Computed values

B2 rhodium aluminide by DFT (r2SCAN) -> cell volume V 26.41 Å³, number of atoms in the cell 2
Ga2PAs [P3m1] by DFT (LDA) -> cell volume V 249.8 Å³, number of atoms in the cell 12